DFT (PBEsol) run on ZrZnH₆ in R3̄m, no. 166 finished: volume of the conventional unit cell (hexagonal axes) = 158.9 Å³, number of formula units Z = 3
r2SCAN+rVV10 run on SnPtSr in Pnma, no. 62 finished: volume of the conventional unit cell = 288.1 Å³, number of formula units Z = 4
DFT (r2SCAN) run on PdLaSb₂ in P4/nmm, no. 129 finished: volume of the conventional unit cell (8 atoms) = 208.3 Å³, volume per atom = 26.04 Å³
PET-OMat-S (machine-learned potential) run on CoPt3Si4 in Pm finished: volume of the conventional unit cell = 115.0 Å³, number of formula units Z = 1, volume per atom = 14.38 Å³
PET-OMAD-S (machine-learned potential) run on BiCu in P6₃/mmc, no. 194 finished: volume of the conventional unit cell = 82.89 Å³, number of atoms in the cell = 4, volume per atom = 20.72 Å³
DFT (r2SCAN) run on NaNbSiO5 in P21/c finished: volume of the conventional unit cell = 391.0 Å³, number of formula units Z = 4, volume per atom = 12.22 Å³
DFT (r2SCAN) run on PdPt₂Si₂ in P4/mbm, no. 127 finished: volume of the conventional unit cell (Z = 2) = 144.0 Å³, volume per atom = 14.40 Å³
DFT (PBEsol) run on Pd₁₁CoTi₄ in Amm2, no. 38 finished: volume of the conventional unit cell = 454.7 Å³, number of atoms in the cell = 32
DFT (PBEsol) run on TaGeSi in I4mm, no. 107 finished: volume of the conventional unit cell (Z = 2) = 90.67 Å³, volume per atom = 15.11 Å³
DFT (r2SCAN) run on HfSrGeO₅ in C2/c, no. 15 finished: volume of the conventional unit cell (Z = 4) = 447.4 Å³
DFT (r2SCAN) run on Al₂PtFe in P4/mmm, no. 123 finished: volume of the conventional unit cell (Z = 1) = 51.03 Å³
rigid-ion Morse (force field) run on TiBa₂GeO₆ in P4/mmm, no. 123 finished: volume of the conventional unit cell (10 atoms) = 124.1 Å³